First-principles data

Bi2Tl in P6/mmm / r2SCAN+rVV10 / DOS at the Fermi level (SOC included): 0.52 per eV per atom